DFT results

r²SCAN predicts that Pd2BiSb [P-6m2] has a magnitude of C_Q(Bi) of 134 MHz, a highest zero-field quadrupole resonance frequency of the Bi nuclei of 22.3 MHz, a main component V_zz of the EFG tensor at Sb of 2.43 ×10²¹ V/m², an EFG asymmetry parameter η at the Sb site of 0.00, a magnitude of C_Q(Sb) of 32.0 MHz and a highest zero-field quadrupole resonance frequency of the Sb nuclei of 9.59 MHz.